Task: estimate the r²SCAN result for Fr3MnH6 [Fm-3m].
Answer: energy of formation -0.1 eV/atom

Q: What does r²SCAN give for Zr12IrIn3 [P4/mmm]?
A: The energy of formation is -0.3 eV/atom.

Task: estimate the r²SCAN result for tetragonal Ni4SrP3 [P4/mmm].
Answer: mean Bader basin volume (Sr) 18.1 Å³, mean Bader basin volume (Ni) 11.5 Å³ and mean Bader basin volume (P) 18.6 Å³

Task: estimate the r2SCAN+rVV10 result for C5H5CoN2S2 [P21/c].
Answer: distance to the next valence band 0.00 eV